First-principles data

La<sub>4</sub>CoBi<sub>2</sub> [No. 139]; r2SCAN+rVV10; cell volume (14 atoms): 443.5 Å³
CoNiInSb [No. 31]; PBEsol; cell volume: 132.9 Å³; number of atoms in the cell: 8
actinium oxide [No. 63]; r2SCAN; cell volume: 1107 Å³; number of atoms in the cell: 60
ReH<sub>2</sub>Cl<sub>6</sub> [No. 15]; r2SCAN+rVV10; cell volume (Z = 4): 789.1 Å³; volume per atom: 21.92 Å³
Al [Fm-3m]; SCAN; cell volume: 64.52 Å³; number of atoms in the cell: 4; volume per atom: 16.13 Å³
HfRuCoGa [F-43m]; MACE-MPA-0 (machine-learned potential); cell volume: 233.6 Å³; number of atoms in the cell: 16
BaIr<sub>2</sub>Si<sub>2</sub> [No. 139]; r2SCAN; cell volume (Z = 2): 205.2 Å³
Cd<sub>2</sub>Zn<sub>3</sub>S<sub>3</sub>Te<sub>2</sub> [No. 160]; HSE06; cell volume (hexagonal axes, 30 atoms): 769.0 Å³
RbNaCdSnS<sub>4</sub> [No. 82]; HSE06; cell volume: 449.0 Å³; number of formula units Z: 2
LiY<sub>4</sub>AlSi<sub>2</sub> [No. 25]; r2SCAN; cell volume (Z = 1): 189.0 Å³; volume per atom: 23.62 Å³
ScAgSe<sub>2</sub> [No. 19]; HSE06; cell volume: 358.9 Å³; number of atoms in the cell: 16
AgAuGeO<sub>2</sub> [No. 15]; r2SCAN; cell volume (Z = 4): 319.7 Å³
Ru<sub>4</sub>Ir<sub>4</sub>Ni [No. 139]; PBEsol; cell volume (Z = 2): 240.9 Å³
AlSbSe [No. 11]; r2SCAN+D3(BJ); cell volume (Z = 2): 175.7 Å³
La<sub>5</sub>RhZn<sub>2</sub> [No. 55]; r2SCAN; cell volume (Z = 2): 471.5 Å³; volume per atom: 29.47 Å³
Ca<sub>2</sub>Bi [No. 139]; r2SCAN+rVV10; cell volume: 390.8 Å³; number of formula units Z: 4